Computed values

Co3PdFe2 [P3m1] | DFT (PBE) | cell volume V: 72.85 Å³ | number of formula units Z: 1 | volume per atom: 12.14 Å³
Zr₄RhCo₃ [P4/mmm] | DFT (PBEsol) | cell volume V: 126.9 Å³ | number of atoms in the cell: 8
ZrTa₂Si [I4₁/amd] | DFT (PBE) | cell volume V (Z = 8): 589.4 Å³ | volume per atom: 18.42 Å³
La₃Tl₂Ga [P3̄m1] | HSE03 | cell volume V: 180.5 Å³ | number of formula units Z: 1
ScAl₇N₈ [Pm] | PET-OMAD-S+D3(BJ) (machine-learned potential) | cell volume V: 171.2 Å³ | number of formula units Z: 1
InAlO₃ [Cm] | SevenNet-l3i5 (machine-learned potential) | cell volume V: 231.2 Å³ | number of atoms in the cell: 20
Co3Ni2AgIn2 [R3m] | DFT (PBEsol) | cell volume V (hexagonal axes, 24 atoms): 323.0 Å³
Ti₂Mo₂CN [I4̄m2] | PET-OMat-S (machine-learned potential) | cell volume V: 153.1 Å³ | number of atoms in the cell: 12
Cu5Co3 [P-6m2] | DFT (PBE) | cell volume V (Z = 1): 101.0 Å³
Mg₂CdZnTe₄ [Cm] | r2SCAN meta-GGA | cell volume V: 525.3 Å³ | number of atoms in the cell: 16
RuRh₂Al₃ [P4/mmm] | PET-OMat-S (machine-learned potential) | cell volume V (6 atoms): 81.03 Å³ | volume per atom: 13.50 Å³
Zn₃STe₂ [C222] | r2SCAN meta-GGA | cell volume V (12 atoms): 276.7 Å³
GaAlBiSb [R3m] | r2SCAN+rVV10 | cell volume V (hexagonal axes, 12 atoms): 362.3 Å³ | volume per atom: 30.19 Å³
CsCuFeF6 [C2/c] | r2SCAN+U | cell volume V (36 atoms): 563.0 Å³
Bi₂O₂Te [I4/mmm] | MACE-MPA-0 (machine-learned potential) | cell volume V: 205.7 Å³ | number of atoms in the cell: 10
Eu₃HF₅ [Amm2] | r2SCAN meta-GGA | cell volume V: 262.3 Å³ | number of atoms in the cell: 18
BaIrGa₃ [Imma] | r2SCAN meta-GGA | cell volume V (Z = 4): 444.2 Å³
LiMgTi₄V₂N₈ [C222] | DFT (PBEsol) | cell volume V: 284.5 Å³ | number of atoms in the cell: 32
LaAu [Pnma] | optB88-vdW | cell volume V: 218.9 Å³ | number of formula units Z: 4
rock-salt SrSe [Fm-3m] | PET-MAD-S 1.6 (machine-learned potential) | cell volume V (8 atoms): 246.5 Å³
ScRuP [P6̄2m] | r2SCAN+rVV10 | cell volume V: 133.0 Å³ | number of atoms in the cell: 9
delafossite PtCoO₂ | DFT (PBEsol) | cell volume V (hexagonal axes, 12 atoms): 121.0 Å³
WMn₂Zn [P4/mmm] | DFT-LDA | cell volume V (Z = 1): 48.81 Å³
C3H3P7S3 [P-1] | HSE06+D3(BJ) | cell volume V (32 atoms): 499.4 Å³